Task: estimate the r2SCAN result for the Na-Mg-Sn compound Na2MgSn (P63/mmc, hexagonal).
Answer: cell volume V 219.2 Å³, number of formula units Z 2 and volume per atom 27.40 Å³

Q: What does PET-OMat-S (machine-learned potential) give for spinel mercury chromium sulfide?
A: The unit cell volume (Z = 8) is 1105 Å³.

Q: What does PET-OMat-S (machine-learned potential) give for the manganese iron gallium germanide Mn4Fe2GaGe (Pmmm, orthorhombic) (remark: doubtful: it relaxed to a cell whose proportions differ from the given one's by over 8%)?
A: The unit cell volume is 96.74 Å³ and the number of atoms in the cell is 8.

Task: estimate the PBE+D4 result for Ga3Al3N5P (Cm, monoclinic).
Answer: unit cell volume (Z = 2) 295.2 Å³ and volume per atom 12.30 Å³

Q: What does PBE give for indium oxyfluoride (Fddd, orthorhombic)?
A: The conventional cell volume is 624.7 Å³ and the number of formula units Z is 16.

Task: estimate the r2SCAN result for melilite-type Er2Be2GeO7.
Answer: unit cell volume (24 atoms) 255.4 Å³ and volume per atom 10.64 Å³

Task: estimate the PBE result for zinc cobaltite (Fd-3m, cubic).
Answer: unit cell volume (Z = 8) 542.6 Å³

Q: What does HSE06 give for BaPbHgO2Br2 (Cm, monoclinic)?
A: The volume of the conventional unit cell is 358.3 Å³ and the number of formula units Z is 2.

Task: estimate the rev-vdW-DF2 result for the niobium tungsten telluride NbWTe4 (P-6m2, hexagonal).
Answer: volume of the conventional unit cell 157.9 Å³, number of formula units Z 1 and volume per atom 26.32 Å³

Q: What does r2SCAN give for ZnGa2S2Te2 (P1, triclinic)?
A: The unit cell volume (Z = 1) is 180.0 Å³.

Q: What does r2SCAN give for the molybdenum nitride Mo5N6 (P63/mcm, hexagonal)?
A: The volume of the conventional unit cell (22 atoms) is 229.2 Å³.

Task: estimate the GFN1-xTB (tight binding) result for GaAl3As4 (P3m1).
Answer: unit cell volume 177.9 Å³ and number of formula units Z 1

Task: estimate the PET-OMat-S (machine-learned potential) result for the Ni-Au-Sn compound Ni5AuSn2 (Amm2, orthorhombic).
Answer: volume of the unit cell (Z = 2) 223.0 Å³ and volume per atom 13.94 Å³

Q: What does PBEsol give for the cesium silver cadmium telluride CsAgCdTe2 (I-4m2, tetragonal)?
A: The unit cell volume is 323.2 Å³, the number of atoms in the cell is 10 and the volume per atom is 32.32 Å³.

Q: What does BEEF-vdW give for the Cd-Zr-Al compound CdZr2Al (P4/mmm, tetragonal)?
A: The unit cell volume (4 atoms) is 82.47 Å³.

Q: What does r2SCAN give for Tl3BSe3 (P21/m, monoclinic)?
A: The cell volume (14 atoms) is 401.0 Å³ and the volume per atom is 28.64 Å³.

Q: What does r2SCAN+rVV10 give for the thallium gadolinium manganese sulfide TlGdMnS3 (Cmcm, orthorhombic)?
A: The unit cell volume (24 atoms) is 594.0 Å³.

Task: estimate the r2SCAN+rVV10 result for SnGeS3 (P-31m, trigonal).
Answer: unit cell volume 229.5 Å³, number of formula units Z 2 and volume per atom 22.95 Å³

Task: estimate the HSE06 result for La2AlGe (C2).
Answer: unit cell volume 224.6 Å³ and number of formula units Z 2

Task: estimate the r2SCAN+rVV10 result for C18H12MnNO7 (P-1, triclinic).
Answer: volume of the unit cell 833.8 Å³ and number of formula units Z 2

Task: estimate the PBE+U result for the Tb-Eu-Co-Pb compound TbEu2Co3Pb (Cmcm, orthorhombic).
Answer: unit cell volume (28 atoms) 650.7 Å³

Task: estimate the LDA result for the Zr-Cu-Ag compound ZrCuAg (P4/nmm, tetragonal).
Answer: unit-cell volume 97.96 Å³ and number of formula units Z 2

Task: estimate the N12-SX result for B2 iron monosilicide.
Answer: unit cell volume (Z = 1) 20.09 Å³

Q: What does r2SCAN give for Re2GaC (P63/mmc)?
A: The conventional cell volume (8 atoms) is 99.78 Å³ and the volume per atom is 12.47 Å³.